DFT results

At the hybrid DFT (HSE06) level, SrSbF5 (Pbcm) shows a theoretical least direct gap of 6.31 eV.
At the hybrid DFT (HSE06) level, Na2ZnSiO4 (Pc) shows a theoretical least direct gap of 5.31 eV.
At the hybrid DFT (HSE06) level, Tb2Tc2O7 (Fd-3m, cubic) (remark: 4f levels left out) shows a theoretical least direct gap of 2.91 eV and a theoretical band gap with spin-orbit coupling of 2.80 eV.
At the r2SCAN0 level, defect chalcopyrite ZnGa2S4 shows a theoretical least direct gap of 4.60 eV.
According to hybrid DFT (HSE06), Sc2SeO6 (P321, trigonal) has a theoretical least direct gap of 4.36 eV and a theoretical band gap with spin-orbit coupling of 4.24 eV.
According to hybrid DFT (HSE06), CsSn2MoF8 (P-1, triclinic) has a theoretical least direct gap of 3.52 eV.
At the hybrid DFT (HSE06) level, Ce2NiSiI2 (P3m1) shows a theoretical least direct gap of 0.86 eV.
According to hybrid DFT (HSE06), Ba2AlF7 (C2/c, monoclinic) has a theoretical least direct gap of 8.83 eV and a theoretical band gap with spin-orbit coupling of 8.82 eV.
According to hybrid DFT (HSE06), Tl2SnO3 (Pnma) has a theoretical least direct gap of 1.97 eV, a theoretical band gap with spin-orbit coupling of 1.68 eV and a theoretical least direct gap with spin-orbit coupling of 1.84 eV.
According to hybrid DFT (HSE06), K3HBrCl (P21/m, monoclinic) has a theoretical least direct gap of 4.88 eV and a theoretical band gap with spin-orbit coupling of 4.75 eV.
According to r2SCAN+rVV10, CsAgAcBr5 (C2/c, monoclinic) has a theoretical least direct gap of 3.61 eV and a theoretical band gap with spin-orbit coupling of 3.57 eV.
At the r2SCAN+rVV10 level, Gd(OH)2Br (P21/m, monoclinic) shows a theoretical least direct gap of 3.88 eV.